Simulation summary

[r2SCAN+rVV10] Al0.6Si0.4O1.7 glass (remark: a learned potential made the glass): harmonic heat capacity (500 K) = 0.996 J/(g K), harmonic heat capacity (600 K) = 1.06 J/(g K)
[r2SCAN+rVV10] Cl8 Na1 Pu2 (space group C2/m, No. 12): sizes of spin moments (with spin-orbit coupling, Pu) = 4.05 μB
[r²SCAN] Ag1 Au4 Mg2 Zn1 (space group P4/mmm, No. 123): field gradient Vzz (Ag) = -2.06 ×10²¹ V/m², field gradient's asymmetry (Ag) = 0.00, field gradient Vzz (Zn) = 0.42 ×10²¹ V/m², field gradient's asymmetry (Zn) = 0.00, quadrupole coupling size (Zn) = 1.24 MHz, highest NQR line (Zn) = 0.373 MHz
[r²SCAN] AuBe5-type UPt5: states at the Fermi level = 0.63 per eV per atom